compound, symmetry, functional, remark, result
Be12Zr, I4/mmm, PW91, -, unit cell volume 235.3 Å³; number of formula units Z 2
ordered SnS₀.₅Se₀.₅, Amm2, rev-vdW-DF2, -, unit cell volume (8 atoms) 203.9 Å³
SnAu₂BaO₂Se₂, C2, MACE-MPA-0 (machine-learned potential), doubtful: it relaxed to a cell whose proportions differ from the given one's by over 8%, unit cell volume 415.5 Å³; number of formula units Z 2
sodium metasilicate (Na₂SiO₃), Cmc2₁, vdW-DF3-opt2, -, unit cell volume (24 atoms) 309.1 Å³
AlIn₂P₂As, P3m1, r2SCAN, -, unit cell volume 148.3 Å³; number of formula units Z 1
tungsten tetraboride (WB₄), P6₃/mmc, r2SCAN, -, unit cell volume (10 atoms) 91.50 Å³
MoWV₂, Fm3̄m, PBEsol, -, unit cell volume 225.2 Å³; number of formula units Z 4; volume per atom 14.08 Å³
Al₂Ni₃Ca, P6/mmm, r2SCAN, -, unit cell volume (Z = 1) 89.32 Å³
FeNi, Pm-3m, PBE, -, unit cell volume 23.18 Å³; number of atoms in the cell 2; volume per atom 11.59 Å³
ZrTe2, Fd-3m, SCAN, -, unit cell volume 1542 Å³; number of formula units Z 16
Mo₆CsTe₇, R3̄, r²SCAN+rVV10, -, "unit cell volume (hexagonal axes, Z = 6) 2347 Å³; volume per atom 27.94 Å³"
InLuSe₂, R3m, r²SCAN+rVV10, -, unit cell volume (hexagonal axes) 323.9 Å³; number of formula units Z 3